Computed values

G₀W₀@PBEsol predicts that Zr3Ti3N (Fd-3m) (start: PBEsol) has an excited-electron lifetime at 2 eV from one-shot GW on top of PBEsol of 3.8 fs, a hot-electron inelastic scattering length at 2 eV by G0W0 starting from PBEsol of 0.6 nm, a G0W0/PBEsol hot-hole lifetime at 2 eV of 1.7 fs, a hot-hole inelastic scattering length at 2 eV by G0W0 starting from PBEsol of 0.3 nm and a hot-electron inelastic scattering length at 5 eV by G0W0 starting from PBEsol of 0.2 nm.

G₀W₀@PBEsol gives low-temperature phase MnBi (P63/mmc) an excited-electron lifetime at 2 eV from one-shot GW on top of PBEsol of 2.2 fs, a hot-electron inelastic scattering length at 2 eV by G0W0 starting from PBEsol of 1.2 nm, a hot-electron inelastic scattering length at 5 eV by G0W0 starting from PBEsol of 1.0 nm, a G0W0/PBEsol hot-hole lifetime at 2 eV of 5.5 fs, a hot-hole inelastic scattering length at 2 eV by G0W0 starting from PBEsol of 1.7 nm and a majority-to-minority electron IMFP ratio λ↑/λ↓ at 2 eV from G₀W₀ with a PBEsol starting point of 7.3.